| Formula | Symmetry | Theory | Result |
|---|---|---|---|
| SiOTe | P2_1/c, no. 14 | r2SCAN+rVV10 | bulk modulus 14 GPa |
| P42/nmc HfO2(100) on R3m InSe(0001), fit 2 | - | r2SCAN+rVV10 with HSE06 band edges | valence offset (film less substrate) -1.16 eV; conduction offset (film less substrate) 4.02 eV |